Simulation summary

## Mg2CeH7 in P41212, at T = 300 K
r²SCAN results
percentage ratio of third-order to harmonic forces under classical thermal sampling: 20
four-phonon share of heat-carrying phonon scattering in per cent: 4
coherences' conductivity κC as a percentage of total lattice thermal conductivity: 8

## MnMg5Sb4 in P3m1, at T = 300 K
r2SCAN+rVV10 results
percentage ratio of third-order to harmonic forces under classical thermal sampling: 24
four-phonon share of heat-carrying phonon scattering in per cent: 11
coherences' conductivity κC as a percentage of total lattice thermal conductivity: 13